Computed values

crystal & space group & method & result \\
\hline
Y3Ir2Si4 & C2/m & r2SCAN & unscreened Drude plasma energy 2.83 eV; lowest unscreened intraband plasma energy over electric-field directions 2.21 eV; energy of the lowest-lying plasmon 17.25 eV; solar absorptance at zero transmittance 49 %; light transmittance τv of a 10 nm layer 30 %; hyperbolic bandwidth 0.00 eV \\
Ru1 Sc2 Zr1 & Immm & r2SCAN & unscreened Drude plasma energy 3.99 eV; lowest unscreened intraband plasma energy over electric-field directions 3.55 eV; energy of the lowest-lying plasmon 9.09 eV; solar absorptance at zero transmittance 46 %; light transmittance τv of a 10 nm layer 23 %; hyperbolic bandwidth 0.00 eV \\
Ag5 Ge1 Mg6 & P2/m & r2SCAN & unscreened Drude plasma energy 5.98 eV; lowest unscreened intraband plasma energy over electric-field directions 5.48 eV; energy of the lowest-lying plasmon 9.18 eV; negative of the ratio of the real to the imaginary part of the permittivity at 633 nm 1.0; solar absorptance at zero transmittance 21 %; light transmittance τv of a 10 nm layer 21 % \\
Pd3RhTe8 & C2/m & r2SCAN+rVV10 & unscreened Drude plasma energy 3.85 eV; lowest unscreened intraband plasma energy over electric-field directions 3.23 eV; energy of the lowest-lying plasmon 18.44 eV; negative of the ratio of the real to the imaginary part of the permittivity at 633 nm 0.53; solar absorptance at zero transmittance 31 %; light transmittance τv of a 10 nm layer 20 % \\
Ag2 Ca1 Y2 & P4/mbm & r2SCAN & unscreened Drude plasma energy 2.59 eV; energy of the lowest-lying plasmon 10.91 eV; negative of the ratio of the real to the imaginary part of the permittivity at 633 nm 0.93; solar absorptance at zero transmittance 36 %; light transmittance τv of a 10 nm layer 47 %; hyperbolic bandwidth 0.00 eV \\
LaMg2Sn2 & I4/mmm & r2SCAN & unscreened Drude plasma energy 4.31 eV; lowest unscreened intraband plasma energy over electric-field directions 3.42 eV; energy of the lowest-lying plasmon 12.42 eV; negative of the ratio of the real to the imaginary part of the permittivity at 633 nm 0.01; solar absorptance at zero transmittance 45 %; light transmittance τv of a 10 nm layer 27 % \\
Sc3PdAl3Si2 & P-62m & r2SCAN & unscreened Drude plasma energy 3.16 eV; lowest unscreened intraband plasma energy over electric-field directions 2.59 eV; energy of the lowest-lying plasmon 15.84 eV; solar absorptance at zero transmittance 48 %; light transmittance τv of a 10 nm layer 20 %; hyperbolic bandwidth 0.00 eV \\
La1 Pd1 Sc1 & P4/nmm & r2SCAN & unscreened Drude plasma energy 4.05 eV; lowest unscreened intraband plasma energy over electric-field directions 3.47 eV; energy of the lowest-lying plasmon 11.78 eV; negative of the ratio of the real to the imaginary part of the permittivity at 633 nm 0.22; solar absorptance at zero transmittance 43 %; light transmittance τv of a 10 nm layer 30 % \\
Th2Rh5Ge2 & P4/mmm & r2SCAN & unscreened Drude plasma energy 3.30 eV; lowest unscreened intraband plasma energy over electric-field directions 2.75 eV; energy of the lowest-lying plasmon 13.62 eV; solar absorptance at zero transmittance 43 %; light transmittance τv of a 10 nm layer 22 %; hyperbolic bandwidth 0.00 eV \\
Cu12 Sr2 Zn5 & R-3m & r2SCAN & unscreened Drude plasma energy 5.11 eV; lowest unscreened intraband plasma energy over electric-field directions 4.85 eV; energy of the lowest-lying plasmon 11.17 eV; negative of the ratio of the real to the imaginary part of the permittivity at 633 nm 1.9; solar absorptance at zero transmittance 21 %; light transmittance τv of a 10 nm layer 37 % \\
Cu5AgAu4 & P4/mmm & r2SCAN & unscreened Drude plasma energy 8.40 eV; lowest unscreened intraband plasma energy over electric-field directions 7.93 eV; negative of the ratio of the real to the imaginary part of the permittivity at 633 nm 1.5; solar absorptance at zero transmittance 20 %; light transmittance τv of a 10 nm layer 43 %; hyperbolic bandwidth 0.00 eV \\
C1 Ga6 Nb10 & P-31m & r2SCAN & unscreened Drude plasma energy 2.97 eV; lowest unscreened intraband plasma energy over electric-field directions 2.04 eV; energy of the lowest-lying plasmon 19.47 eV; solar absorptance at zero transmittance 44 %; light transmittance τv of a 10 nm layer 19 %; hyperbolic bandwidth 0.00 eV \\
In2 Li1 Mg1 Pd2 & P-3m1 & r2SCAN & unscreened Drude plasma energy 6.18 eV; lowest unscreened intraband plasma energy over electric-field directions 6.11 eV; energy of the lowest-lying plasmon 12.18 eV; negative of the ratio of the real to the imaginary part of the permittivity at 633 nm 0.93; solar absorptance at zero transmittance 33 %; light transmittance τv of a 10 nm layer 37 % \\
Ge2 La3 Rh4 & C2/m & r2SCAN & unscreened Drude plasma energy 2.92 eV; lowest unscreened intraband plasma energy over electric-field directions 2.02 eV; energy of the lowest-lying plasmon 12.51 eV; solar absorptance at zero transmittance 45 %; light transmittance τv of a 10 nm layer 23 %; hyperbolic bandwidth 0.00 eV \\
N2 Nb3 & R-3c & r2SCAN & unscreened Drude plasma energy 3.88 eV; lowest unscreened intraband plasma energy over electric-field directions 3.75 eV; energy of the lowest-lying plasmon 19.04 eV; solar absorptance at zero transmittance 44 %; light transmittance τv of a 10 nm layer 21 %; hyperbolic bandwidth 0.00 eV \\
Nb5 P4 Pd4 & I4/m & r2SCAN & unscreened Drude plasma energy 2.61 eV; lowest unscreened intraband plasma energy over electric-field directions 2.56 eV; energy of the lowest-lying plasmon 21.36 eV; solar absorptance at zero transmittance 44 %; light transmittance τv of a 10 nm layer 22 %; hyperbolic bandwidth 0.00 eV \\
Ba1 La3 Mg4 & Pmmm & r2SCAN & unscreened Drude plasma energy 2.74 eV; lowest unscreened intraband plasma energy over electric-field directions 2.57 eV; energy of the lowest-lying plasmon 9.91 eV; negative of the ratio of the real to the imaginary part of the permittivity at 633 nm 0.37; solar absorptance at zero transmittance 41 %; light transmittance τv of a 10 nm layer 30 % \\
Ga3 Ru1 Y2 & R-3m & r2SCAN & unscreened Drude plasma energy 4.02 eV; lowest unscreened intraband plasma energy over electric-field directions 3.53 eV; energy of the lowest-lying plasmon 14.76 eV; solar absorptance at zero transmittance 44 %; light transmittance τv of a 10 nm layer 29 %; hyperbolic bandwidth 0.00 eV \\
Cr₂GaN MAX phase & - & r2SCAN & unscreened Drude plasma energy 2.01 eV; energy of the lowest-lying plasmon 13.58 eV; solar absorptance at zero transmittance 49 %; light transmittance τv of a 10 nm layer 25 %; mean imaginary dielectric constant ε₂ due to interband transitions at wavelengths of 800 to 2500 nm 24 \\
hafnium tritelluride & Cmcm & r2SCAN+rVV10 & unscreened Drude plasma energy 3.57 eV; lowest unscreened intraband plasma energy over electric-field directions 0.82 eV; energy of the lowest-lying plasmon 17.70 eV; solar absorptance at zero transmittance 58 %; hyperbolic bandwidth 0.02 eV \\
LaPd2Au & R-3m & r2SCAN & unscreened Drude plasma energy 4.94 eV; lowest unscreened intraband plasma energy over electric-field directions 3.46 eV; energy of the lowest-lying plasmon 9.70 eV; solar absorptance at zero transmittance 45 %; light transmittance τv of a 10 nm layer 35 %; hyperbolic bandwidth 0.00 eV \\
Al4 Au3 Ba2 Ga1 & P-4m2 & r2SCAN & unscreened Drude plasma energy 4.29 eV; lowest unscreened intraband plasma energy over electric-field directions 2.53 eV; energy of the lowest-lying plasmon 11.50 eV; negative of the ratio of the real to the imaginary part of the permittivity at 633 nm 0.53; solar absorptance at zero transmittance 37 %; light transmittance τv of a 10 nm layer 29 % \\
cubic Laves phase NpOs₂ & - & r2SCAN & unscreened Drude plasma energy 3.27 eV; energy of the lowest-lying plasmon 16.03 eV; negative of the ratio of the real to the imaginary part of the permittivity at 633 nm 0.22; solar absorptance at zero transmittance 34 %; light transmittance τv of a 10 nm layer 15 %; mean imaginary dielectric constant ε₂ due to interband transitions at wavelengths of 800 to 2500 nm 67 \\
Au4 Ca1 Ga1 Zn2 & R-3m & r2SCAN & unscreened Drude plasma energy 6.43 eV; lowest unscreened intraband plasma energy over electric-field directions 5.17 eV; energy of the lowest-lying plasmon 11.30 eV; negative of the ratio of the real to the imaginary part of the permittivity at 633 nm 0.67; solar absorptance at zero transmittance 25 %; light transmittance τv of a 10 nm layer 22 % \\